First-principles data

With vdW-DF2, we obtain for Hg3Sb2AsP3 in P31m, No. 157 a unit cell volume of 304.6 Å³, a number of atoms in the cell of 9 and a volume per atom of 33.84 Å³. Calculations on Ti4LaCa2LiO12 in I4/mmm, No. 139 with DFT (LDA) yield a unit cell volume (40 atoms) of 444.9 Å³ and a volume per atom of 11.12 Å³. Calculations on AuCuSc2 in P4/mmm, No. 123 with DFT-r2SCAN yield a unit cell volume of 73.08 Å³ and a number of atoms in the cell of 4. With DFT-r2SCAN, we obtain for In3Cu2Y3 in P-62m, No. 189 a unit cell volume (Z = 1) of 183.4 Å³. Calculations on ordered Hf0.5Zr0.5O2 in Pc, No. 7 with DFT-PBEsol yield a unit cell volume (12 atoms) of 132.7 Å³. With r²SCAN+rVV10, we obtain for InCsSiF6 in F-43m, No. 216 a unit cell volume (36 atoms) of 631.8 Å³ and a volume per atom of 17.55 Å³. Calculations on Cu4SnGeTe6 in Cm with BEEF-vdW yield a unit cell volume of 707.0 Å³ and a number of formula units Z of 2. Calculations on Ga2AlAs3 in I-4m2 with DFT-r2SCAN yield a unit cell volume (12 atoms) of 275.0 Å³ and a volume per atom of 22.92 Å³.